[r²SCAN] Gd2 Ir2 O7 in Fd-3m, cubic: net magnetic moment μ = 1.45 μ_B/atom
[r²SCAN+U] Co2 Na1 O4 in I4_1/amd, tetragonal: net magnetic moment μ = 0.00 μ_B/atom
[r²SCAN+U] Ga2 Mn1 Na2 O6 in C2/m, monoclinic: net magnetic moment μ = 0.00 μ_B/atom
[r²SCAN] La1 N4 Ta4 in I4/m, tetragonal: net magnetic moment μ = 0.00 μ_B/atom
[GGA-PBEsol] CaY2O2 in I4/mmm: net magnetic moment μ = 0.00 μ_B/atom
[r²SCAN+rVV10] Ni1 Rh3 Ru4 in P-6m2, hexagonal, (11-20)-oriented surface, 6.7 Å thin film: net magnetic moment μ = 0.44 μ_B/atom
[r²SCAN+rVV10] Pd1 Se1 Y2 in Cmcm, orthorhombic: net magnetic moment μ = 0.00 μ_B/atom
[r²SCAN] Ir1 La2 O6 in P2_1/c, monoclinic: net magnetic moment μ = 0.00 μ_B/atom
[r²SCANh] Ba16 Fe1 Mo8 O48 Sc7 in I4/mmm, tetragonal (remark: the magnetic order is undecided): net magnetic moment μ = 0.14 μ_B/atom
[r²SCAN] Co3 Cu1 Ti2 in R-3m, rhombohedral (remark: doubtful): net magnetic moment μ = 0.40 μ_B/atom
[r²SCAN] Cr3Ru2Al8 in I-43m: net magnetic moment μ = 0.00 μ_B/atom
[r²SCAN] CeNiAs2 in I4/mmm: net magnetic moment μ = 0.00 μ_B/atom
[r²SCAN] Li1 Nd1 O4 Ti1 in P4/nmm, tetragonal (remark: 4f moments left out): net magnetic moment μ = 0.00 μ_B/atom
[r²SCAN+rVV10] Rh1 Te4 V1 in P2/m, monoclinic: net magnetic moment μ = 0.00 μ_B/atom
[r²SCAN+rVV10] As3 Pd5 in Imm2, orthorhombic: net magnetic moment μ = 0.00 μ_B/atom
[LAK] TiReS4 in P-3m1: net magnetic moment μ = 0.14 μ_B/atom